DFT results

formula	space group	functional	remark	result
Bi₂InS₄Cl	C2/m	SevenNet-l3i5 (machine-learned potential)	-	volume of the unit cell 414.4 Å³; number of formula units Z 2
brookite TiO2	Pbca	Buckingham (force field)	-	volume of the unit cell 253.6 Å³; number of atoms in the cell 24; volume per atom 10.57 Å³
gamma''-iron mononitride	-	r2SCAN	doubtful	volume of the unit cell (Z = 4) 74.52 Å³
SiO2	Fd-3m	MACE-MPA-0 (machine-learned potential)	-	volume of the unit cell (Z = 8) 415.0 Å³
GaAl4P4As	R3m	PBEsol	-	volume of the unit cell (hexagonal axes) 626.0 Å³; number of atoms in the cell 30
palladium monotelluride	R3̄m	rev-vdW-DF2	-	volume of the unit cell (hexagonal axes) 273.2 Å³; number of atoms in the cell 12
cubic LaFeO3	Pm-3m	rev-vdW-DF2	doubtful	volume of the unit cell 56.33 Å³; number of formula units Z 1
Ga₂In₃P₃As₂	Imm2	GFN1-xTB (tight binding)	-	volume of the unit cell (20 atoms) 495.2 Å³
LiCu₂TaS₄	P4̄2m	HSE06	-	volume of the unit cell (Z = 1) 188.4 Å³
SrMg2Ag4	I4/mmm	PBEsol	-	volume of the unit cell (14 atoms) 288.9 Å³
Ga₂Sn₄BiAs	C2	r2SCAN	-	volume of the unit cell (Z = 2) 503.4 Å³
TiPt₃Ag₂	Cmmm	PET-OMAD-S (machine-learned potential)	-	volume of the unit cell (12 atoms) 184.3 Å³
Sb₄Se₃	R3̄m	rVV10	-	volume of the unit cell (hexagonal axes, Z = 6) 1247 Å³
SiSn	P6₃/mmc	PBEsol	-	volume of the unit cell 214.1 Å³; number of formula units Z 4
Na4CoO3	Cc	r2SCAN+rVV10	-	volume of the unit cell 454.7 Å³; number of formula units Z 4; volume per atom 14.21 Å³
BaPdInGa	R3m	r2SCAN+SOC	-	volume of the unit cell (hexagonal axes, 12 atoms) 323.8 Å³